Calculated properties

At the PET-OMat-S (machine-learned potential) level, RuZn<sub>3</sub> intermetallic (#139) shows a cell volume (Z = 4) of 223.2 Å³.

At the HSE06 hybrid DFT level, ZrCoCuZn intermetallic (#216) shows a cell volume (Z = 4) of 240.2 Å³.

According to PET-OMat-S (machine-learned potential), the strontium cobalt tungsten sulfide Sr<sub>2</sub>CoWS<sub>6</sub> (#225) has a cell volume of 840.3 Å³ and a number of atoms in the cell of 40.

According to r2SCAN meta-GGA, CsScSiO<sub>4</sub> (#216) has a cell volume (Z = 4) of 562.8 Å³ and a volume per atom of 20.10 Å³.

According to DFT (PBEsol), SnSiO<sub>4</sub> (#119) has a cell volume of 134.2 Å³ and a number of formula units Z of 2.

According to r2SCAN meta-GGA, the titanium indium carbide TiInC (#59) has a cell volume (78 atoms) of 1202 Å³.

At the PET-OMat-S (machine-learned potential) level, the gold indium sulfide Au<sub>5</sub>InS<sub>4</sub> (#2) shows a cell volume of 234.7 Å³ and a number of formula units Z of 1.

At the PET-OMAD-S (machine-learned potential) level, the yttrium nickel germanide YNiGe<sub>3</sub> (#65) shows a cell volume of 350.6 Å³ and a number of formula units Z of 4.

At the SevenNet-l3i5 (machine-learned potential) level, Sc3AgAl2 (P4/mmm) shows a cell volume of 118.5 Å³, a number of atoms in the cell of 6 and a volume per atom of 19.74 Å³.

At the DFT (PBE) level, TiOF<sub>2</sub> (#123) shows a cell volume (Z = 1) of 57.40 Å³ and a volume per atom of 14.35 Å³.

At the r2SCAN meta-GGA level, La<sub>8</sub>Al<sub>2</sub>Sb<sub>2</sub>Se<sub>3</sub>S (#12) shows a cell volume of 995.5 Å³, a number of atoms in the cell of 32 and a volume per atom of 31.11 Å³.

According to r2SCAN meta-GGA, wurtzite BeTe has a cell volume of 90.65 Å³ and a number of atoms in the cell of 4.

According to r2SCAN+rVV10, PbYCl5 (P212121) has a cell volume of 756.3 Å³, a number of formula units Z of 4 and a volume per atom of 27.01 Å³.

At the DFT (PBEsol) level, Pt<sub>2</sub>RhAl intermetallic (#123) shows a cell volume (4 atoms) of 56.70 Å³.

According to r2SCAN+rVV10, K2NiF4-type Ba<sub>2</sub>SnO<sub>4</sub> has a cell volume (14 atoms) of 227.5 Å³.

At the N12 level, the gadolinium copper manganese germanide GdCuMnGe<sub>2</sub> (#119) shows a cell volume of 166.7 Å³ and a number of formula units Z of 2.